CuAl(001)/cubic SrZrO3(110) | r2SCAN+rVV10 | shortest interatomic distance across the interface: 1.80 Å | interface dipole potential step ΔV: 1.15 eV
Pd5B2(100)/LiO(11-20) | r2SCAN+rVV10 | shortest interatomic distance across the interface: 1.95 Å | interface dipole potential step ΔV: 0.204 eV
TaN(10-11) [P-62m]/RbSmO2(10-14) | r2SCAN+rVV10 | shortest interatomic distance across the interface: 2.03 Å | interface dipole potential step ΔV: 3.56 eV
P4/mmm MnPt(101) on R-3 La4Ti3O12(01-12), fit 2 | r2SCAN+rVV10 | shortest interatomic distance across the interface: 1.91 Å
HfRu(110)/Ge(110) | r2SCAN+rVV10 | shortest interatomic distance across the interface: 2.51 Å | interface dipole potential step ΔV: -0.19 eV
Pt(100)/hexagonal Si3N4(10-10), coincidence cell 3 | r2SCAN+rVV10 | shortest interatomic distance across the interface: 2.04 Å | interface dipole potential step ΔV: -0.403 eV
NiS(10-11)/SrCO3(100) | r2SCAN+rVV10 | shortest interatomic distance across the interface: 2.01 Å
TiAl3(001)/orthorhombic BaTiO3(010) | r2SCAN+rVV10 | shortest interatomic distance across the interface: 1.83 Å | interface dipole potential step ΔV: 0.65 eV